DFT results

r²SCAN gives Tb6Ni2Ga (Immm) a shear modulus of 23 GPa and a Young's modulus of 62 GPa.
r2SCAN+U+rVV10 gives VKRb2I6 (R-3) a field gradient Vzz (I) of 30.6 ×10²¹ V/m², a field gradient's asymmetry (I) of 0.26, a quadrupole coupling size (I) of 509 MHz and a highest NQR line (I) of 151 MHz.